DFT results

We ran r2SCAN on La2MgRh4Ge3 in P-4m2 and found that its field gradient Vzz (La) is -4.58 ×10²¹ V/m², its field gradient's asymmetry (La) is 0.91, its quadrupole coupling size (La) is 22.8 MHz, its highest NQR line (La) is 4.45 MHz, its field gradient Vzz (Mg) is 0.27 ×10²¹ V/m² and its field gradient's asymmetry (Mg) is 0.00.
We ran PBEsol on kesterite Cu$_2$ZnGeTe$_4$ (-1.5% (001) biaxial strain) (remark: without LO-TO splitting) and found that its highest zone-center phonon is 216 cm⁻¹.
We ran r2SCAN on Hf4AlC2 in Cmcm and found that its reflectance (450 nm) is 43 %, its reflectance (550 nm) is 41 %, its reflectance (633 nm) is 44 % and its reflectance (650 nm) is 44 %.
When the Hf$_3$Rh$_5$–c-BN(110) interface is calculated with r2SCAN with HSE06 band edges (remark: this method failed its lab check), the electron barrier is 2.57 eV and the hole barrier is 3.21 eV.
We ran r2SCAN on ZrNiAs in P-6m2, hexagonal and found that its reflectance (450 nm) is 42 %, its reflectance (550 nm) is 45 %, its reflectance (633 nm) is 45 % and its reflectance (650 nm) is 45 %.
We ran r2SCAN with spin–orbit coupling on RbCuPdSe$_5$ in P2$_1$/m, monoclinic (remark: The undoped crystal's own electrons and holes change the coefficient by 10 μV/K or more up to 10¹⁸ per cm³ at 900 K, and the second set's often at heavier doping and lower temperature too. Those values hang on the gap, and on giving electrons and holes the same relaxation time. r2SCAN usually makes a gap too narrow. HSE06 gives these bands a gap of 1.75 eV) and found that its undoped Seebeck coefficient with scattering by density of states (600 K) is -411 μV/K and its undoped Seebeck coefficient with scattering by density of states (900 K) is -335 μV/K.
We ran r2SCAN on Fe$_2$Pt in Immm, orthorhombic and found that its field gradient Vzz (Fe) is -0.85 ×10²¹ V/m² and its field gradient's asymmetry (Fe) is 0.21.
We ran HSE06 on CuGa$_5$Te$_8$ in P-42m, tetragonal and found that its computed band gap is 1.00 eV.
When Ta3B2 in P4/mbm is calculated with PBEsol, the bulk modulus is 276 GPa.
We ran r2SCAN+U on ZnNi$_2$GeO$_5$ in P6$_3$/mmc, hexagonal and found that its density is 6.25 g/cm³ and its energy above competing phases is 217 meV/atom.
When FeUBr$_6$ in C2/m, monoclinic is calculated with HSE06, the sizes of the largest moments within atomic spheres (Fe) is 3.65 μB and the sizes of the largest moments within atomic spheres (U) is 1.93 μB.
We ran r2SCAN+rVV10 with HSE06 band edges on the tetragonal ZrO$_2$(001)/Ba$_2$SnO$_4$(001) heterojunction and found that its valence offset (film less substrate) is -1.10 eV and its conduction offset (film less substrate) is 0.170 eV.